Task: estimate the r²SCAN result for SrPd2InGa (P4/nmm, #129).
Answer: worst-axis resistivity scaling figure of merit ρ0 × λ 21.1 ×10⁻¹⁶ Ω m²

Task: estimate the r²SCAN result for MnCoGa2 (P4/mmm).
Answer: worst-axis resistivity scaling figure of merit ρ0 × λ 39.3 ×10⁻¹⁶ Ω m²

Task: estimate the r²SCAN result for Sr3LaAg4 (P4/mmm, #123).
Answer: worst-axis resistivity scaling figure of merit ρ0 × λ 18.6 ×10⁻¹⁶ Ω m²

Task: estimate the r²SCAN result for Ca2Pd3GaAl4 (P-4m2).
Answer: worst-axis resistivity scaling figure of merit ρ0 × λ 27.2 ×10⁻¹⁶ Ω m²

Q: What does r²SCAN give for Y3Pd4Ga2 (C2/m, #12)?
A: The worst-axis resistivity scaling figure of merit ρ0 × λ is 31.3 ×10⁻¹⁶ Ω m².

Q: What does r²SCAN give for Y2MnCo3 (P63/mmc, #194)?
A: The worst-axis resistivity scaling figure of merit ρ0 × λ is 18.6 ×10⁻¹⁶ Ω m² and the transport spin polarization is 43 %.

Q: What does r²SCAN give for Ni2RhCu5 (Pbam)?
A: The worst-axis resistivity scaling figure of merit ρ0 × λ is 16.4 ×10⁻¹⁶ Ω m².

Task: estimate the r²SCAN result for Hf2ZrAlN (Cmcm).
Answer: worst-axis resistivity scaling figure of merit ρ0 × λ 54.5 ×10⁻¹⁶ Ω m²